Mg5Rh4Bi (P4/mmm, no. 123)
functional: rev-vdW-DF2
density of electronic states g(E) within roughly 0.4 eV on either side of the Fermi level: 0.542 states/eV per atom

NaAgCdSeS (P3m1, no. 156), 2:2 superlattice
functional: CAM-B3LYP
calculated band gap: 3.3 eV